Computed values

SrMg3Ag2 (P6/mmm)
functional: r2SCAN
energy above hull: 0.0 meV/atom
cohesive energy: 2.32 eV/atom
states at Fermi level: 0.44 per eV per atom
unenhanced Sommerfeld coefficient: 6.18 mJ/(mol K²)
density: 4.31 g/cm³

La6MnTe2 (P-62m)
functional: r²SCAN+rVV10
energy above hull: 41 meV/atom
cohesive energy: 4.55 eV/atom
states at Fermi level: 0.91 per eV per atom
unenhanced Sommerfeld coefficient: 19.35 mJ/(mol K²)
density: 6.62 g/cm³
formation energy with spin-orbit coupling: -0.783 eV/atom

Y3AgGa2 (P4/mmm)
functional: r2SCAN
energy above hull: 75 meV/atom
cohesive energy: 4.03 eV/atom
states at Fermi level: 0.64 per eV per atom
unenhanced Sommerfeld coefficient: 9.12 mJ/(mol K²)
density: 6.15 g/cm³

MgZr4Pd5 (P4/mmm)
functional: r2SCAN
energy above hull: 74 meV/atom
cohesive energy: 5.11 eV/atom
states at Fermi level: 0.89 per eV per atom
unenhanced Sommerfeld coefficient: 20.9 mJ/(mol K²)
density: 8.45 g/cm³